Calculated properties

| Formula | Space group | System | Theory | Surface energy [J/m²] |
|---|---|---|---|---|
| trigonal Cu2Hg5S2Te6Ti4 | P-3m1 | (0001) surface | r2SCAN meta-GGA | 0.0 |
| trigonal Au2BaLaSn2 | P-3m1 | (11-20) surface, 7.2 Å thin film | DFT (PBEsol) | 0.9 |
| rhombohedral Mg2Rh3Si | R-3m | (01-12) surface | r2SCAN meta-GGA | 1.6 |
| B2 RhYb | - | (111) surface, outermost layer a half layer of Rh, subsurface Yb | r2SCAN meta-GGA | 1.5 |